DFT results

Tl2SbAsO6 (space group P-31c) by r²SCAN => total magnetic moment 0.00 μB/formula unit
ScTeS (space group P-1) by r²SCAN => total magnetic moment 0.00 μB/formula unit
Sc2(CN2)3 (space group P63/mcm) by r²SCAN => total magnetic moment 0.00 μB/formula unit
CrPbCs2Cl6 (space group I4/m) by r2SCAN+rVV10 (remark: the magnetic order is undecided) => total magnetic moment 0.00 μB/formula unit
rock-salt LaN by r2SCAN+rVV10 => total magnetic moment 0.00 μB/formula unit
Th2MnC4 (space group Ibam) by r²SCAN => total magnetic moment 0.00 μB/formula unit
Ni2Al3 (space group P-4c2) by r²SCAN => total magnetic moment 0.00 μB/formula unit
Cu5FeO8 (space group F-43m) by r2SCAN+U => total magnetic moment 3.00 μB/formula unit
Co2FeHf4 (space group R-3m) by r²SCAN => total magnetic moment 0.00 μB/formula unit
PrSI (space group P21/c) by GGA-PBE (remark: 4f moments left out) => total magnetic moment 0.00 μB/formula unit
PdNiRb2F6 (space group R-3m) by r2SCAN+U => total magnetic moment 2.0 μB/formula unit
Zn4Ir3Ni (space group Im-3m) by revTPSS => total magnetic moment 0.00 μB/formula unit